First-principles data

Q: What does r2SCAN+rVV10 give for orthorhombic SnY2Sb [Cmcm]?
A: The density is 6.10 g/cm³, the energy above competing phases is 14 meV/atom, the cohesive energy is 4.87 eV/atom and the states at Fermi level is 0.35 per eV per atom.

Task: estimate the r2SCAN result for monoclinic ordered MgNi5As1.5P0.5 [C2].
Answer: density 7.174 g/cm³, mean distance to the nearest neighbour 2.298 Å, lattice constant a 7.449 Å, lattice constant b 8.960 Å, lattice constant c 7.008 Å and β of the conventional cell 118.1 °

Q: What does r2SCAN give for orthorhombic BiSbO5 [P212121]?
A: The density is 6.38 g/cm³, the energy above competing phases is 283 meV/atom and the cohesive energy is 3.74 eV/atom.

Task: estimate the rev-vdW-DF2 result for 1T-ZrSe2.
Answer: density 5.48 g/cm³ and energy above competing phases -90 meV/atom
When ZrSe2 (P-3m1) is measured, the density is 5.47 g/cm³.

Task: estimate the r2SCAN+rVV10 result for orthorhombic TaAgK2Te4 [Fddd].
Answer: density 5.09 g/cm³, energy above competing phases -4 meV/atom and cohesive energy 3.63 eV/atom

Task: estimate the r2SCAN result for tetragonal MoSr3Te5 [I4/mcm].
Answer: density 5.32 g/cm³, energy above competing phases 312 meV/atom, cohesive energy 3.64 eV/atom and states at Fermi level 0.11 per eV per atom

Q: What does a learned potential give for amorphous Si70Ta25Al5 oxide?
A: The density is 3.373 g/cm³, the number density is 63.039 atoms/nm³ and the mean coordination of the cations is 4.268.

Task: estimate the vdW-DF-cx result for orthorhombic InBiS3 [Pnma].
Answer: density 5.90 g/cm³

Task: estimate the r2SCAN result for hexagonal MnNi2Te3 [P63/mmc].
Answer: density 7.43 g/cm³, energy above competing phases 82 meV/atom, cohesive energy 3.48 eV/atom and states at Fermi level 0.40 per eV per atom

Q: What does r2SCAN give for rocksalt MgO?
A: The density is 3.60 g/cm³, the energy above competing phases is -1570 meV/atom and the cohesive energy is 5.25 eV/atom.
When it is measured, the density is 3.579 g/cm³ (single crystal, 298 K) and the cohesive energy is 1000 kJ/mol (not a direct heat of vaporisation).

Task: estimate the a learned potential result for a-Si0.79Y0.08Sr0.07Al0.06Ox.
Answer: density 2.621 g/cm³, number density 67.594 atoms/nm³ and mean coordination of the cations 4.367

Q: What does r2SCAN+rVV10 give for trigonal TiPtYTe5 [P3]?
A: The density is 7.06 g/cm³, the energy above competing phases is 107 meV/atom, the cohesive energy is 4.36 eV/atom and the states at Fermi level is 0.35 per eV per atom.

Task: estimate the PBEsol result for YCo2GaC [Cmcm].
Answer: density 7.18 g/cm³, energy above competing phases -16 meV/atom and states at Fermi level 0.59 per eV per atom

Q: What does r2SCAN+rVV10 give for Lu2PSe [I41/amd]?
A: The density is 8.97 g/cm³, the energy above competing phases is 22 meV/atom, the cohesive energy is 5.76 eV/atom and the states at Fermi level is 0.27 per eV per atom.

Q: What does r2SCAN+rVV10 give for orthorhombic AgAsSe3 [P212121]?
A: The density is 5.32 g/cm³, the energy above competing phases is 30 meV/atom and the cohesive energy is 2.96 eV/atom.

Task: estimate the r2SCAN result for tetragonal Pt2NbMg [P4/mmm].
Answer: density 13.31 g/cm³, mean distance to the nearest neighbour 2.779 Å, lattice constant a 2.879 Å, lattice constant c 7.637 Å and mean distance from the Nb site to its 12 nearest neighbours 2.836 Å